{"compound": "cubic perovskite BaSiO3", "method": "SevenNet-l3i5+D3(BJ) (machine-learned potential)", "remark": "without LO-TO splitting", "maximum zone-center phonon frequency (no LO-TO splitting) [cm⁻¹]": 496}
{"compound": "ordered Hf0.5Zr0.5N", "space_group": "R-3m", "method": "Eliashberg theory (on r²SCAN's linear response, with PBEsol's spin-orbit correction)", "intrinsic coherence length ξ0 (r²SCAN, SOC-corrected where applicable) [nm]": 52, "λep⟨(ħω)²⟩ in r²SCAN, including any correction for spin–orbit coupling [meV²]": 1164, "ω_log (r2SCAN, with any SOC correction) [meV]": 25.8}
{"compound": "intermetallic PtRu5Al6", "space_group": "Cmmm", "method": "PBEsol", "enthalpy of formation [eV/atom]": -0.74}
{"compound": "Zn2GeSe4", "space_group": "I-42m", "method": "r²SCAN", "largest electro-optic tensor element rij [pm/V]": 4.68, "largest product of the cubed refractive index and the Pockels coefficient [pm/V]": 81.3, "largest electro-optic n³r normalised to the permittivity along the field [pm/V]": 8.61}
{"compound": "intermetallic La2Ir2In3", "space_group": "C2/m", "method": "r²SCAN", "mean imaginary dielectric constant ε₂ due to interband transitions at wavelengths of 800 to 2500 nm": 31}
{"compound": "MgGeSb2O8", "space_group": "C2/m", "method": "PBEsol", "bulk modulus B0 [GPa]": 67}
{"compound": "cobalt platinum selenide Co2PtSe6", "space_group": "C2/m", "method": "r²SCAN+rVV10", "average Co Bader charge [e]": 0.55, "average Pt Bader charge [e]": 0.14, "average Se Bader charge [e]": -0.21}
{"compound": "Ba2AlAsSe5", "space_group": "Pnma", "method": "r²SCAN+rVV10", "energy above the convex hull [meV/atom]": 0.0, "cohesive energy per atom [eV/atom]": 4.23, "calculated density [g/cm^3]": 4.86}
{"compound": "Cs2CoSiO4", "space_group": "Cmc21", "method": "r²SCAN+U", "F_vib(50 K) [meV/atom]": 61, "F_vib(100 K) [meV/atom]": 57, "F_vib(200 K) [meV/atom]": 40, "F_vib(298 K) [meV/atom]": 15, "F_vib(600 K) [meV/atom]": -97, "F_vib(1000 K) [meV/atom]": -302}
{"compound": "(110)-oriented antifluorite Mg2C surface", "system": "top layer a half-occupied layer of Mg2C, then Mg2C, from the bulk band edges", "method": "HSE06", "surface electron affinity χ [eV]": 2.67}
{"compound": "Rh2O3(II)-type In2O3", "system": "hydrogen interstitial defect (H(i))", "method": "r²SCAN with HSE06 band edges", "charge-state transition level (+/0) referenced to the VBM [eV]": 2.46, "charge-state transition level (+/0) under the CBM [eV]": 0.01}
{"compound": "TlCuPdCl5", "space_group": "C2/c", "method": "r²SCAN+U+rVV10", "number of electrons in occupied 6s states per Tl atom": 2.0, "centroid of the occupied Tl 6s PDOS (EF = 0) [eV]": -3.69, "number of electrons in occupied 6p states per Tl atom": 0.7, "number of electrons in occupied 3d states per Cu atom": 9.7, "centroid of the occupied Cu 3d PDOS (EF = 0) [eV]": -2.23, "number of electrons in occupied 4d states per Pd atom": 8.5}
{"compound": "gold gallium selenide AuGaSe2", "space_group": "P42/m", "method": "LDA", "minimum optical phonon frequency ω_min at the Γ point (imaginary modes negative) [cm⁻¹]": 39.90}
{"compound": "zinc indium fluoride ZnInF4", "space_group": "P1", "method": "r²SCAN", "enthalpy of formation [eV/atom]": -2.49}
{"compound": "strontium manganese nitride Sr6MnN5", "space_group": "P63/mcm", "method": "r²SCAN", "energy above the convex hull [meV/atom]": 11, "cohesive energy per atom [eV/atom]": 3.97, "calculated density [g/cm^3]": 4.37}
{"compound": "perovskite KMgF3", "system": "sheared by +3.38% between the [001] and [110] axes", "method": "HSE06", "calculated direct band gap [eV]": 9.696, "strain-induced change in total energy [meV/atom]": 2.239, "shearing stress (τ) [GPa]": 1.662}
{"compound": "LaSiO glass (atomic ratio La:Si:O = 18.2:18.2:63.6)", "system": "substitutional copper impurity at the silicon site (Cu(Si))", "method": "HSE06", "remark": "this method failed its lab check; a learned potential made the glass", "standard deviation of the (-1/-2) charge transition level above the VBM across sites [eV]": 0.34, "standard deviation of the (-2/-3) charge transition level above the VBM across sites [eV]": 0.26}
{"compound": "Gd2Cu(SO4)2(TeO3)2", "space_group": "P-1", "method": "r²SCAN+U", "number of electrons in occupied 5s states per Te atom": 1.4, "tellurium 5s band centre (filled states only, valence band top at zero) [eV]": -7.93, "number of electrons in occupied 5p states per Te atom": 1.9, "tellurium 5p band centre (filled states only, valence band top at zero) [eV]": -4.04, "number of electrons in occupied 3p states per S atom": 1.2, "sulfur 3p band centre (filled states only, valence band top at zero) [eV]": -6.59}
{"compound": "wurtzite CdSe", "space_group": "P63mc", "system": "substitutional arsenic impurity at the selenium site (As(Se))", "method": "r²SCAN+rVV10 with HSE06 band edges", "PL FWHM (300 K, electron capture, initial charge 0) [eV]": 0.23}
{"compound": "Cu(100)/hexagonal CuAlO2(10-10) interface", "method": "r²SCAN+rVV10", "smallest cross-interface atomic separation [angstrom]": 2.09, "interfacial dipole shift [eV]": 0.685}
{"compound": "calcium niobium oxide CaNb3O8", "space_group": "Cm", "method": "HSE06", "conduction-band effective mass along the lightest axis [m_0]": 0.50, "me* (heaviest direction) [m_0]": 37, "DOS effective mass md* of the conduction band [m_0]": 2.5, "300 K effective density of conduction-band states NC [cm^-3]": 9.7e+19, "effective mass of a hole (m*h) [m_0]": 2.7, "effective mass of holes mh along the lowest-mass direction [m_0]": 0.98}
{"compound": "LaSbTe3", "space_group": "P2/m", "method": "r²SCAN+rVV10", "volume [Å³ per atom]": 32.0}
{"compound": "barium platinum zinc silicide Ba2Pt3ZnSi4", "space_group": "P-4m2", "method": "r²SCAN", "orbital-resolved DOS at EF for Ba 5d (eV⁻¹ per Ba atom)": 0.47, "orbital-resolved DOS at EF for Pt 5d (eV⁻¹ per Pt atom)": 0.26, "orbital-resolved DOS at EF for Zn 3d (eV⁻¹ per Zn atom)": 0.016, "orbital-resolved DOS at EF for Si 3p (eV⁻¹ per Si atom)": 0.51}
{"compound": "ordered Ca2NCl0.5I0.5", "space_group": "R-3m", "method": "r²SCAN", "minimum optical phonon frequency ω_min at the Γ point (imaginary modes negative) [cm⁻¹]": 64.53, "ε∞ (isotropic average)": 4.726, "n_avg (long-wavelength limit, mean over directions)": 2.174, "birefringence (ne − no)": -0.056}